La2CuRhO6 [P21/m] | HSE | maximum absolute site-projected moment within Cu spheres 0.94 μB | maximum absolute site-projected moment within Rh spheres 0.52 μB | maximum absolute site-projected moment within O spheres 0.15 μB
BiSbSe<sub>2</sub>Te [R-3m] | rev-vdW-DF2 | atomic volume 29.9 Å³/atom
Fr<sub>2</sub>Pu<sub>3</sub>O<sub>14</sub>Te<sub>2</sub> [P-1] | r2SCAN+U | E<sub>form</sub> -2.22 eV per atom
Cd2PCl [I-42d] | r2SCAN+rVV10 | atomic volume 27.3 Å³/atom